Crystal & Symmetry & System & Functional & Transition level above valence band (+1/0) [eV] & Transition level below conduction band (+1/0) [eV] & Transition level above valence band (0/-1) [eV] & Transition level below conduction band (0/-1) [eV] \\
\hline
monoclinic Sr$_9$Cu$_2$Zn$_4$O$_{14}$ & C2/m, no. 12 & Cu vacancy ($\mathrm{V_{Cu}}$) & HSE06 & 0.94 & 2.69 & 0.97 & 2.66 \\